[r2SCAN] LaIrP (I4_1md): energy of formation = -1.32 eV/atom
[HISS] RhCoCu2Al6 (P3m1), neutral cobalt antisite on the aluminum site (next to 6 Al, 4 Cu and 1 Rh), 30 atoms/cell (remark: doubtful: the cells may be in different spin or electronic states, so their differences needn't come from the stated change): density of states within about 0.4 eV of the Fermi level = 0.233 states/eV per atom